Simulation summary

Formula	Symmetry	Theory	Remark	Result
LiTlHPO₃	C2	DFT-r2SCAN	signs depend on the cell's orientation	second-order non-linear optical coefficient d23 3.53 pm/V; second-order non-linear optical coefficient d22 -3.52 pm/V; second-order non-linear optical coefficient d16 0.79 pm/V; second-order non-linear optical coefficient d14 -0.38 pm/V
MgAl₂TeSe₃	P1	DFT-r2SCAN	signs depend on the cell's orientation	second-order non-linear optical coefficient d14 12.8 pm/V; second-order non-linear optical coefficient d32 3.91 pm/V; second-order non-linear optical coefficient d13 3.80 pm/V; second-order non-linear optical coefficient d11 3.64 pm/V; second-order non-linear optical coefficient d31 -2.85 pm/V; second-order non-linear optical coefficient d33 1.61 pm/V
W2MoS6	P3m1	DFT-r2SCAN	signs depend on the cell's orientation	second-order non-linear optical coefficient d31 -0.76 pm/V; second-order non-linear optical coefficient d22 0.18 pm/V; second-order non-linear optical coefficient d33 0.07 pm/V
Ca₄GeS₅	I4	DFT-r2SCAN	signs depend on the cell's orientation	second-order non-linear optical coefficient d33 20.3 pm/V; second-order non-linear optical coefficient d31 5.11 pm/V
ZnInGaSe2S2	P1	DFT-r2SCAN	signs depend on the cell's orientation	second-order non-linear optical coefficient d13 1.66 pm/V; second-order non-linear optical coefficient d12 -1.37 pm/V; second-order non-linear optical coefficient d22 1.21 pm/V; second-order non-linear optical coefficient d33 -1.09 pm/V
Cd₇ZnTe₈	F4̄3m	DFT-r2SCAN	signs depend on the cell's orientation	second-order non-linear optical coefficient d14 -67.0 pm/V
Zn2SeS	P3m1	DFT-r2SCAN	signs depend on the cell's orientation	second-order non-linear optical coefficient d33 -17.2 pm/V; second-order non-linear optical coefficient d31 6.11 pm/V; second-order non-linear optical coefficient d22 -1.50 pm/V
BiGaO₃	P4mm	DFT-r2SCAN	signs depend on the cell's orientation	second-order non-linear optical coefficient d31 -5.98 pm/V; second-order non-linear optical coefficient d33 -1.49 pm/V
alpha-BiB₃O₆	C2	DFT-r2SCAN	signs depend on the cell's orientation	second-order non-linear optical coefficient d14 -2.21 pm/V; second-order non-linear optical coefficient d22 -2.18 pm/V; second-order non-linear optical coefficient d16 -0.66 pm/V; second-order non-linear optical coefficient d23 -0.34 pm/V
KB₂₁H₁₈	C2	DFT-r2SCAN	signs depend on the cell's orientation	second-order non-linear optical coefficient d14 0.16 pm/V; second-order non-linear optical coefficient d22 -0.05 pm/V; second-order non-linear optical coefficient d23 -0.04 pm/V; second-order non-linear optical coefficient d16 0.04 pm/V
GaAl₄P₅	Imm2	DFT-r2SCAN	signs depend on the cell's orientation	second-order non-linear optical coefficient d31 20.9 pm/V; second-order non-linear optical coefficient d32 -20.1 pm/V; second-order non-linear optical coefficient d33 0.46 pm/V
NaGe₃P₃	Pmc2₁	DFT-r2SCAN	signs depend on the cell's orientation	second-order non-linear optical coefficient d33 -27.1 pm/V; second-order non-linear optical coefficient d32 9.36 pm/V; second-order non-linear optical coefficient d31 -6.20 pm/V